{"formula": "Pt2W2NbTa3", "sg": "Pmm2", "xc": "MACE-MPA-0 (machine-learned potential)", "unit-cell volume [Å³]": 135.6, "number of formula units Z": 1}
{"formula": "Ta3TiB4", "sg": "Pmm2", "xc": "r2SCAN+rVV10", "volume of the conventional unit cell [Å³]": 87.92, "number of atoms in the cell": 8}
{"formula": "ZrLaSbO6", "sg": "P312", "xc": "r2SCAN", "conventional cell volume (9 atoms) [Å³]": 130.8}
{"formula": "KNaCaSiS4", "sg": "P21", "xc": "HSE06", "unit-cell volume (32 atoms) [Å³]": 779.5}
{"formula": "PdIrNb2", "sg": "P4/mmm", "xc": "N12", "unit cell volume (Z = 1) [Å³]": 63.24, "volume per atom [Å³]": 15.81}
{"formula": "ordered Ga0.8Al0.2Sb", "sg": "I-4", "xc": "PET-OMAD-S (machine-learned potential)", "unit cell volume (20 atoms) [Å³]": 572.7, "volume per atom [Å³]": 28.64}
{"formula": "Sc4O3Se2S", "sg": "C2", "xc": "SevenNet-l3i5 (machine-learned potential)", "cell volume (Z = 2) [Å³]": 340.5}
{"formula": "TiLa2O5", "sg": "Cmcm", "xc": "PET-OMat-S (machine-learned potential)", "unit cell volume (Z = 4) [Å³]": 536.0}